DFT results

At the PBEsol level, SrCaMo2O8 [I-4] shows a mean electronic relative permittivity of 3.905, a mean linear thermal expansion coefficient at 300 K of 12.98 10⁻⁶/K, a mean Grüneisen parameter at 300 K of 1.270, a heat capacity at constant pressure at 300 K of 232.3 J/(mol K), an entropy at 298.15 K of 261.0 J/(mol K) and a long-wavelength refractive index (mean over directions) of 1.976.